Computed values

Ta2MoSi6 (space group C222) by DFT-PBEsol (remark: without LO-TO splitting) => maximum zone-center phonon frequency (no LO-TO splitting) 424 cm^-1